Calculated properties

formula & symmetry & theory & result \\
\hline
cubic Hf4Ni5Sn4 & No. 215 & r2SCAN & unit-cell volume 229.4 Å³; number of atoms in the cell 13 \\
cubic CsInCl3 & No. 225 & PBE & unit-cell volume (Z = 8) 1394 Å³ \\
tetragonal ZrSi4C5 & No. 82 & WC & unit-cell volume (20 atoms) 227.6 Å³ \\
tetragonal Al5P2AsN2 & No. 119 & HISS & unit-cell volume (Z = 2) 316.4 Å³ \\